Calculated properties

We ran self-consistent phonons (a learned potential corrected by r2SCAN, on DFT's structure as the potential relaxed it when warm) on ZrV2O7 (space group R-3) (temperature: 300) and found that its static frequency of the softest supercell mode at 300 K from SCPH with an r2SCAN-corrected MLIP is 18 1/cm, its lowest static phonon frequency among unit-cell-doubling modes at 300 K from SCPH using an r²SCAN-corrected interatomic potential is 18 1/cm, its static frequency of the lowest-lying zone-centre optic mode at 300 K by SCPH with an interatomic potential corrected to the r2SCAN level is 71 1/cm, its SCPH anharmonicity parameter σ at T = 300 K with quantum nuclear motion, using an interatomic potential corrected to the r2SCAN level is 0.25, its SCPH lattice vibrational free energy at 300 K (r2SCAN-corrected machine-learned force field) is 42.0 meV per atom and its vibrational entropy at 300 K by SCPH in a potential corrected to r2SCAN is 204 J/(mol K).